HSE06 predicts that rock-salt NbC [Fm-3m, No. 225] has a cell volume (Z = 4) of 88.28 Å³ and a volume per atom of 11.04 Å³.

r2SCAN+D3(BJ) predicts that Ti4SSe7 [P3m1, No. 156] has a cell volume of 260.5 Å³ and a number of formula units Z of 1.

r2SCAN predicts that WMn2Pt5 [Cmmm, No. 65] has a cell volume V of 239.2 Å³ and a number of formula units Z of 2.

r2SCAN+D3(BJ)-ATM predicts that WRu2Zn [P4/mmm] has a volume of the unit cell (4 atoms) of 56.13 Å³.